Calculated properties

compound	space group	method	remark	result
gallium ruthenium oxide GaRuO3	P21/c	r²SCAN	-	cell volume V (80 atoms) 816.8 Å³; volume per atom 10.21 Å³
Ge2NiF6	P-3	r2SCAN+rVV10	doubtful	cell volume V 121.3 Å³; number of atoms in the cell 9; volume per atom 13.47 Å³